* ScGaO in P-3: PET-MAD, harmonic, on a structure that the potential relaxed and DFT didn't wavenumber of the lowest-lying q = 0 optical phonon computed with an ML potential (negative for an unstable mode) 23 1/cm, MLIP highest zone-center phonon frequency without the non-analytical correction 665 1/cm, lowest phonon frequency at cell-doubling wavevectors from a machine-learning potential (negative if imaginary) 12 1/cm, MLIP minimum phonon frequency ω_min (negative if imaginary, otherwise 0) 0 1/cm, highest phonon frequency from a machine-learned interatomic potential 665 1/cm, average vibrational frequency calculated with a machine-learned force field 264 1/cm